According to r²SCAN + spin-orbit coupling, rhombohedral Li3Cr3TiO8 (space group R-3m) has a magnetocrystalline anisotropy coefficient of 0.21 MJ/m³ and a magnetic anisotropy energy (MAE) of 0.063 meV per magnetic atom.

According to r²SCAN and HSE06, LiGdP4O12 (space group C2/c) has a low-frequency dielectric constant of 6.2.

According to PBEsol+DMFT, monoclinic Ta2NbS6 (space group Cm) has a largest paramagnetic-state d-shell local moment at long times of 0.282 μB, a maximum instantaneous local moment of a d shell of 1.698 μB and a quasi-particle mass in units of the bare band mass of 1.076.

According to r²SCAN+U, orthorhombic Tl2UF6 (space group Immm) has a V/N of 19.0 Å³ per atom.

According to r2SCAN, CaU3P4 (space group Cmmm) has an electric field gradient (EFG) V_zz at calcium nuclei of 0.48 ×10²¹ V/m², a calcium electric field gradient (EFG) asymmetry parameter of 0.05, a magnitude of C_Q(Ca) of 0.469 MHz and a Ca NQR frequency ν_NQR (highest line) of 0.101 MHz.

At the r2SCAN level, Dion–Jacobson layered perovskite CsSr2Nb3O10 shows a heat of formation of -3.07 eV/atom.

At the r2SCAN level, O substituting for As in ZB GaAs (remark: the host may rearrange around O_As(-1)) shows a metastable charge-state transition level (-1/0) referenced to the VBM of 0.70 eV.

At the HSE06 level, orthorhombic BiAlO3 (space group Pmc21) shows a calculated smallest valence-to-conduction band separation at the same k-point of 3.61 eV.

According to r²SCAN+rVV10, the (102) surface of CdZn3Se4 (space group I-42m) has a VBM depth below vacuum of 5.97 eV.

At the r2SCAN level, tetragonal ScCoIrSi2 (space group I-4m2) shows an occupation n_3p per Si atom of 3.0 and an occupied Si 3p band centre relative to E_F of -4.38 eV.

According to r2SCAN, rhombohedral Ba2AgAu6Ga (space group R-3m) has a spectral position of the reflectivity minimum of 650 nm and a dip reflectance of 53 %.

According to r²SCAN+U, tetragonal BaLaCuCoO5 (space group P4mm) has an E_hull of 0.0 meV/atom and a density ρ of 6.57 g cm⁻³.

At the r2SCAN level, HfCrZn4 (space group F-43m) shows a lightness (L*) of 79, a CIELAB a* (+ red, − green) of 3, a CIE b* of 1 and a C* value in CIELAB color space of 3.

At the r2SCAN level, tetragonal Ta3PdCu (space group I4mm) shows a magnitude of C_Q(Cu) of 2.38 MHz and a Cu NQR frequency ν_NQR (highest line) of 1.19 MHz.

According to LDA, rhombohedral ZnAl4As4S (space group R3m) has an electron effective mass of 0.17 m₀.

At the HSE06 level, hexagonal ScAuO2 (space group P63/mmc) shows a length of lattice vector a of 3.248 Å and a density ρ of 8.227 g cm⁻³.